With r²SCAN+rVV10 with HSE06 band edges, we obtain for orthorhombic LaAsTe(001) deposited on cubic CuCl(110) a valence band step from CuCl to LaAsTe of 0.62 eV and a conduction band step from CuCl to LaAsTe of -1.29 eV.

Calculations on wurtz-stannite Cu2ZnSiS4(010) deposited on chalcopyrite AgAlTe2(103) with r²SCAN+rVV10 with HSE06 band edges yield a valence band step from AgAlTe2 to Cu2ZnSiS4 of -0.33 eV and a conduction band step from AgAlTe2 to Cu2ZnSiS4 of 0.41 eV.

With r²SCAN+rVV10 with HSE06 band edges, we obtain for cubic CeO2(111) deposited on trigonal Ge2Sb2Te5(0001) a valence band step from Ge2Sb2Te5 to CeO2 of -2.76 eV and a conduction band step from Ge2Sb2Te5 to CeO2 of 0.38 eV.

With r²SCAN+rVV10 with HSE06 band edges, we obtain for hexagonal ZnS(10-10) [4H polytype] deposited on rock-salt LiF(100) a valence band step from LiF to ZnS of 3.79 eV and a conduction band step from LiF to ZnS of -4.62 eV.

With r²SCAN+rVV10 with HSE06 band edges, we obtain for F-43m CdS(110) on R-3m Ba3P2O8(01-15) a valence band step from Ba3P2O8 to CdS of 1.74 eV and a conduction band step from Ba3P2O8 to CdS of -3.21 eV.

As measured, the interface of InN with ZnO has a valence band offset of 0.82 eV (in size, (0001) face, photoemission) and a conduction band offset of 1.85 eV (in size, (0001) face, photoemission). Calculations on hexagonal ZnO(11-20) deposited on hexagonal InN(10-10) with r²SCAN+rVV10 with HSE06 band edges yield a valence band step from InN to ZnO of -0.95 eV and a conduction band step from InN to ZnO of 0.89 eV.

Calculations on Fm-3m SrS(100) on Pbca PdS2(001) with r²SCAN+rVV10 with HSE06 band edges yield a valence band step from PdS2 to SrS of -0.33 eV and a conduction band step from PdS2 to SrS of 2.18 eV.

Calculations on TiO2(112) [I4_1/amd] deposited on tetragonal Sr2TiO4(001) with r²SCAN+rVV10 with HSE06 band edges yield a valence band step from Sr2TiO4 to TiO2 of -2.08 eV and a conduction band step from Sr2TiO4 to TiO2 of -2.02 eV.